Simulation summary

Calculations on monoclinic ordered InSbS1.5Te1.5 (#10) with r2SCAN+D3(BJ) yield an In-site bond length averaged over the 6 nearest neighbours of 2.829 Å.